crystal  symmetry  case  method  remark  magnetic moment per atom [μ_B/atom]  experimental value
AgCr5S8  P21/m  -  r²SCAN  -  0.00  -
rhombohedral Ca<sub>4</sub>CoO<sub>6</sub>  R-3c  -  r2SCAN+U  -  0.00  -
cubic Tl<sub>2</sub>MgO<sub>4</sub>  Fd-3m  -  r²SCAN  -  0.00  -
monoclinic SrCuNiF<sub>6</sub>  C2  -  HISS  -  0.33  -
Co2Pd2Ni3  Cm  +3% shear strain between [010] and [100]  GGA-PBEsol  -  0.90  -
orthorhombic Mn<sub>2</sub>Ir  Cmcm  -  r²SCAN  -  0.00  -
La2CuMnS5  Cmc21  -  r²SCAN  -  0.44  -
Hf3InC  Pm-3m  -  r²SCAN  -  0.00  -
tetragonal LiTlTe  P4/nmm  -  HSE06+D3  -  0.00  -
orthorhombic Zn<sub>3</sub>NiO<sub>4</sub>  Cmc2<sub>1</sub>  -  r2SCAN+U  -  0.00  -
triclinic HgZn<sub>3</sub>BeSe<sub>5</sub>  P1  -  r2SCAN+rVV10  -  0.00  -
orthorhombic LuVAsO  Pmma  -  GGA-PBEsol  -  0.00  -
U2Co2Sn  P4/mbm  -  GGA-PBEsol  -  0.25  -
trigonal BaBiRuO<sub>6</sub>  P312  -  r²SCAN  -  0.00  -
triclinic Cu<sub>2</sub>PdO<sub>4</sub>  P-1  -  r²SCAN  -  0.00  -
monoclinic Mg<sub>2</sub>GeSiN<sub>4</sub>  Pc  -  r2SCAN+rVV10  -  0.00  -
CaCoC  P21/c  -  r²SCAN  -  0.00  -
La6ScMg  P4/mmm  -  r²SCAN  -  0.00  -
monoclinic ZrSnSe<sub>4</sub>  P2/m  -  r²SCAN  -  0.00  -
cubic Fe<sub>3</sub>In  Pm-3n  -  v2-sregTM  -  1.85  -
tetragonal BaMgZn<sub>2</sub>Al  I-4m2  -  r²SCAN  -  0.09  -
orthorhombic LuFeO<sub>3</sub>  Pnma  -  PBE+U  in its own antiferromagnetic order  0.00  saturation moment per atom = 0.0108 μB (orthoferrite, in a saturating field, weak ferromagnetic moment of canted antiferromagnet)
Y2Cu2Si3  Cmcm  -  r²SCAN  -  0.00  -
WFeCoSi  F-43m  -  PBEsol+SOC  -  0.60  -